TiMo$_{5}$ (P2/m, No. 10) / HSE06 / electronic DOS in a window of about ±0.4 eV centered on the Fermi energy: 0.396 states/eV per atom
HoNbO$_{3}$ (P2$_{1}$, No. 4) / r²SCAN+U / shear modulus of elasticity: 71 GPa / elastic modulus (E): 188 GPa
GeSi$_{2}$O$_{6}$ (C2, No. 5) / HSE06 / theoretical band gap E$_{g}$: 6.81 eV
NaBaZnSb (F-43m), on the lattice of NaBaHgSb / PBEsol / bulk modulus K: 24 GPa
In$_{7}$GeIrO$_{8}$ (F$\bar{4}$3m, No. 216), holes / r²SCAN with spin–orbit coupling (remark: The undoped crystal's own electrons and holes change the coefficient by 10 μV/K or more up to 10¹⁸ per cm³ at 600 K and up to 10²⁰ at 900 K, and the second set's often at heavier doping and lower temperature too. Those values, of which some even have their sign reversed, hang on the gap, and on giving electrons and holes the same relaxation time. r2SCAN usually makes a gap too narrow. HSE06 gives these bands a gap of 1.29 eV; The holes are so heavy that they may hop rather than move in bands, which the calculation assumes) / thermopower S with 1e+18 carriers/cm³ at 600 K: 320 uV/K / thermopower S with 1e+19 carriers/cm³ at 600 K: 599 uV/K / thermopower S with 1e+20 carriers/cm³ at 600 K: 408 uV/K / thermopower S with 1e+21 carriers/cm³ at 600 K: 205 uV/K
Mg$_{3}$CuGa$_{12}$ (P4/mmm, No. 123) / r2SCAN / bare conduction-electron plasma energy E$_{p}$: 8.75 eV / lowest of the three principal unscreened plasma energies: 7.96 eV / lowest volume plasmon energy E$_{p}$: 13.75 eV / Q$_{LSP}$ (−ε′/ε″) at 633 nm: 2.4 / total solar absorptance of an opaque surface: 12 % / visible transmittance T$_{vis}$ at a film thickness of 10 nm: 11 %
ErGa$_{3}$ (Pm$\bar{3}$m, No. 221) / r2SCAN / volume-normalised absorption cross-section of a small spherical particle in water over 400–700 nm: 9.2 μm²/μm³ / volume-normalised absorption cross-section of a small spherical particle in water over 700–1350 nm: 3.7 μm²/μm³
titanite (CaTiSiO$_{5}$) (C2/c, No. 15) / GW (G₀W₀@r²SCAN) / theoretical min. direct gap: 5.43 eV / quasiparticle renormalization factor Z at the VBM: 0.75 / renormalisation factor Z at the conduction-band minimum: 0.74
Ac4O2Se3F2 (P-3m1) / r2SCAN / principal EFG component V$_{zz}$ at the O site: -1.83 ×10²¹ V/m² / oxygen electric field gradient (EFG) asymmetry parameter: 0.00 / absolute value of the nuclear quadrupole coupling constant of oxygen: 1.14 MHz / highest ν$_{NQR}$(O): 0.341 MHz / principal EFG component V$_{zz}$ at the F site: -4.01 ×10²¹ V/m² / fluorine electric field gradient (EFG) asymmetry parameter: 0.00
CrSi2 (I4/mmm) / Boltzmann transport with scattering in proportion to the density of states (r²SCAN's bands fitted to HSE06's, with spin-orbit coupling) / thermopower of the undoped material at 600 K with DOS-proportional scattering: -71 uV/K / Seebeck coefficient at 600 K and an electron concentration of 10²⁰ cm⁻³ with a scattering rate proportional to the density of states: -35 uV/K / Seebeck coefficient at 600 K and a hole concentration of 10²⁰ cm⁻³ (scattering rate proportional to the DOS): -59 uV/K
YCo$_{2}$Ga$_{2}$ (I4/mmm, No. 139), substitutional lutetium on the yttrium site, 1-in-5 replacement / PBEsol / substitutional energy: 0.23 eV
NaMg$_{2}$In$_{2}$Cl$_{7}$ (C2/m, No. 12) / r²SCAN+rVV10 / electron effective mass: 0.89 m0
Zn2SSe (P3m1) / GW (G₀W₀@PBE) / theoretical band gap E$_{g}$: 2.67 eV
Ga4AlSb5 (R3m), holes / HSE06 with spin–orbit coupling / thermopower S with 1e+18 carriers/cm³ at 300 K: 395 uV/K / thermopower S with 1e+19 carriers/cm³ at 300 K: 207 uV/K / thermopower S with 1e+20 carriers/cm³ at 300 K: 67 uV/K
Co$_{3}$CrN$_{4}$ (I$\bar{4}$2m, No. 121) / r2SCAN / shear modulus of elasticity: 53.0 GPa / elastic modulus (E): 144 GPa / Poisson's ratio: 0.36 / theoretical density: 5.92 g/cm^3 / inverse volume compressibility: 168 GPa / universal anisotropic index: 1.1
orthorhombic LuFeO$_{3}$ / r²SCAN+U / second-order elastic constant C$_{44}$: 83.4 GPa / second-order elastic constant C$_{55}$: 86.6 GPa / second-order elastic constant C$_{66}$: 118 GPa